Computed values

* divanadium carbide (V$_{2}$C) in P$\bar{3}$m1, trigonal: DFT-r2SCAN conventional cell volume (Z = 1) 32.28 Å³, volume per atom 10.76 Å³
* YScAl2N4 in I-4m2: DFT-PBEsol conventional cell volume 173.7 Å³, number of formula units Z 2
* Co$_{3}$Fe$_{2}$Ni in Pmm2, orthorhombic: MEAM (force field) conventional cell volume 68.04 Å³, number of formula units Z 1
* La5N4H in C2/m: r²SCAN+rVV10 conventional cell volume 366.0 Å³, number of formula units Z 2
* Ga$_{2}$Al$_{2}$PAs$_{3}$ in Pmm2, orthorhombic: DFT-PBEsol conventional cell volume (8 atoms) 177.2 Å³
* rock-salt strontium oxide: DFT-PBEsol conventional cell volume 134.4 Å³, number of atoms in the cell 8
* Pb$_{5}$Bi in R32, rhombohedral: DFT-PBEsol conventional cell volume (hexagonal axes, Z = 3) 536.6 Å³, volume per atom 29.81 Å³
* magnesium metasilicate post-perovskite: DFT-r2SCAN conventional cell volume (Z = 4) 162.4 Å³
* MgNi$_{2}$F$_{6}$ in P4$_{2}$/mnm, tetragonal: r²SCAN+U conventional cell volume 198.9 Å³, number of atoms in the cell 18, volume per atom 11.05 Å³
* BeCd$_{4}$Se$_{5}$ in R3m, rhombohedral: PET-MAD-S 1.6 (machine-learned potential) conventional cell volume (hexagonal axes) 793.5 Å³, number of atoms in the cell 30
* MoCu$_{2}$B$_{4}$ in Immm, orthorhombic: DFT-r2SCAN conventional cell volume 124.5 Å³, number of atoms in the cell 14, volume per atom 8.895 Å³
* LaAu2 in P6/mmm: DFT-r2SCAN conventional cell volume (3 atoms) 72.68 Å³
* ZnInGaSe3Te in P1: WC conventional cell volume 190.4 Å³, number of formula units Z 1
* Tl$_{6}$TeO$_{6}$ in R$\bar{3}$, rhombohedral: DFT-PBE conventional cell volume (hexagonal axes) 917.1 Å³, number of formula units Z 3, volume per atom 23.52 Å³
* Rb$_{5}$LiSOTe in P4mm, tetragonal: DFT-r2SCAN conventional cell volume (9 atoms) 353.2 Å³
* yttrium hexaboride (YB$_{6}$) in Pm$\bar{3}$m, cubic: AM05 conventional cell volume (7 atoms) 67.78 Å³